Calculated properties

Ba3Ag2P4 (space group C2/m, no. 12) by r2SCAN+rVV10 => energy above the ground-state hull 85 meV/atom, atomization energy per atom 3.87 eV per atom, electronic DOS g(EF) 0.36 per eV per atom, band-structure Sommerfeld coefficient γ_band 7.65 mJ/(mol K²), ρ 5.56 g/cm3
AuAsO3 (space group C2/m, no. 12) by r²SCAN => isochoric molar heat capacity at 50 K 18.5 J/(mol K), isochoric molar heat capacity at 100 K 38.5 J/(mol K), isochoric molar heat capacity at 200 K 71.0 J/(mol K), isochoric molar heat capacity at 298 K 91.0 J/(mol K), isochoric molar heat capacity at 600 K 114.0 J/(mol K), isochoric molar heat capacity at 1000 K 120.5 J/(mol K)
RhAuZn2 (space group I4/mmm, no. 139) by r²SCAN => energy above the ground-state hull 33 meV/atom, atomization energy per atom 3.32 eV per atom, electronic DOS g(EF) 0.22 per eV per atom, band-structure Sommerfeld coefficient γ_band 2.12 mJ/(mol K²), ρ 12.52 g/cm3, E_form (SOC) -0.383 eV per atom
SiO2 (silica) (space group P61, no. 169) by r2SCAN, harmonic => r2SCAN first phonon gap ω_top/ω_bottom (no gap = 1) 1.02, zero-point vibrational energy (ZPVE) from the r2SCAN meta-GGA 105.0 meV/atom, phonon entropy at 298 K calculated with r2SCAN 43.8 J/(mol K); vs measured: SiO2 (phase not stated): standard entropy = 42 J/(mol K) (298 K)
TiAgZn2 (space group Fm-3m, no. 225) by PBEsol+DMFT => coefficient of the T-linear term in the electronic heat capacity 8.284 mJ/(mol K²)
L10 MnIr (space group P4/mmm) by r²SCAN => isochoric molar heat capacity at 50 K 11.4 J/(mol K), isochoric molar heat capacity at 100 K 29.6 J/(mol K), isochoric molar heat capacity at 200 K 43.0 J/(mol K), isochoric molar heat capacity at 298 K 46.6 J/(mol K), isochoric molar heat capacity at 600 K 49.0 J/(mol K), isochoric molar heat capacity at 1000 K 49.6 J/(mol K)
MnPd12In3 (space group P4/mmm) by r²SCAN => energy above the ground-state hull 24 meV/atom, atomization energy per atom 4.17 eV per atom, electronic DOS g(EF) 0.67 per eV per atom, band-structure Sommerfeld coefficient γ_band 25.3 mJ/(mol K²), ρ 11.09 g/cm3
SrCu3Al2 (space group Cmcm, no. 63) by r²SCAN => energy above the ground-state hull 29 meV/atom, atomization energy per atom 3.72 eV per atom, electronic DOS g(EF) 0.41 per eV per atom, band-structure Sommerfeld coefficient γ_band 5.88 mJ/(mol K²), ρ 5.14 g/cm3
Sr3Rh2Pd2Sb4 (space group P-3m1, no. 164) by r2SCAN+rVV10 => energy above the ground-state hull 82 meV/atom, atomization energy per atom 4.23 eV per atom, electronic DOS g(EF) 0.50 per eV per atom, band-structure Sommerfeld coefficient γ_band 13.0 mJ/(mol K²), ρ 6.81 g/cm3, E_form (SOC) -0.815 eV per atom
LaCrGe3 (space group P63/mmc, no. 194) by r²SCAN => phonon contribution to the entropy (T = 50 K) 17.5 J/(mol K), phonon contribution to the entropy (T = 100 K) 60.0 J/(mol K), phonon contribution to the entropy (T = 200 K) 129.0 J/(mol K), phonon contribution to the entropy (T = 298 K) 175.0 J/(mol K), phonon contribution to the entropy (T = 600 K) 260.0 J/(mol K), phonon contribution to the entropy (T = 1000 K) 323.0 J/(mol K)
Lu2Mo2C3 (space group C2/m, no. 12) by r²SCAN => energy above the ground-state hull 44 meV/atom, atomization energy per atom 6.56 eV per atom, electronic DOS g(EF) 0.29 per eV per atom, band-structure Sommerfeld coefficient γ_band 4.83 mJ/(mol K²), ρ 9.78 g/cm3
HfTaVC2 (space group R3m, no. 160) by PBEsol+DMFT => coefficient of the T-linear term in the electronic heat capacity 6.625 mJ/(mol K²)
Co2GaAl (space group Fm-3m) by PBEsol+DMFT => coefficient of the T-linear term in the electronic heat capacity 5.352 mJ/(mol K²)
RuSi (ruthenium monosilicide) (space group C2/m, no. 12) by r²SCAN => isochoric molar heat capacity at 50 K 5.8 J/(mol K), isochoric molar heat capacity at 100 K 21.2 J/(mol K), isochoric molar heat capacity at 200 K 38.2 J/(mol K), isochoric molar heat capacity at 298 K 44.0 J/(mol K), isochoric molar heat capacity at 600 K 48.4 J/(mol K), isochoric molar heat capacity at 1000 K 49.4 J/(mol K)
ordered Hf0.5Ti0.5Ir (space group P4/mmm, no. 123), 1:1 superlattice by PBEsol+DMFT => coefficient of the T-linear term in the electronic heat capacity 5.188 mJ/(mol K²)
Cr2CoIr8 (space group C2/m, no. 12) by r²SCAN => energy above the ground-state hull 75 meV/atom, atomization energy per atom 6.36 eV per atom, electronic DOS g(EF) 0.72 per eV per atom, band-structure Sommerfeld coefficient γ_band 18.6 mJ/(mol K²), ρ 18.73 g/cm3, E_form (SOC) -0.117 eV per atom